| crystal | symmetry | functional | remark | result |
|---|---|---|---|---|
| Ti3Co2Cu2 | I4/mmm | AM05 | another spin order may be lower | magnetic moment per formula unit 0.57 μB |
| ZrMoAl6 | P4/mmm | PBEsol | - | magnetic moment per formula unit 0.00 μB |
| Ti9Cd2Tl2Al2C5 | P-6m2 | r2SCAN+rVV10 | - | magnetic moment 0.00 μB/formula unit |
| Fe5RuPd4 | Cmmm | v2-sregTM | another spin order may be lower | magnetic moment 15.18 μB per formula unit |
| CONBr | Cmc21 | HSE06+D3 | - | total spin moment per formula unit 0.00 μB |
| t-LaVO4 | - | r2SCAN+U | - | net magnetic moment 0.00 μB per formula unit |
| VWO4 | Pbcn | r2SCAN+U+rVV10 | - | total spin moment 3.0 μB/formula unit |
| KPaO3 | Pnma | r2SCAN+rVV10 | - | net magnetic moment 0.00 μB/formula unit |
| CoNi2Cu4 | R-3m | r2SCAN | the magnetic order is undecided | total spin moment 3.29 μB/formula unit |
| alpha-cristobalite GeO2 | P41212 | r2SCAN | - | net magnetic moment 0.00 μB/formula unit |
| ScFe10Si2 | Immm | r2SCAN | - | magnetic moment per formula unit 23.55 μB |
| BaV3O6(AsO3)(TeO3) | P63 | PBEsol | - | net moment 0.00 μB/formula unit |